formula & symmetry & functional & result \\
\hline
Sc$_2$CoP & Amm2, orthorhombic & DFT-r2SCAN & energy above hull 36 meV/atom; cohesive energy 5.00 eV/atom; states at Fermi level 0.44 per eV per atom; unenhanced Sommerfeld coefficient 4.16 mJ/(mol K²); density 4.46 g/cm³ \\
Fe3Ge & Pm-3n & PBEsol+DMFT & electronic heat capacity coefficient γ 114.08 mJ/(mol K²) \\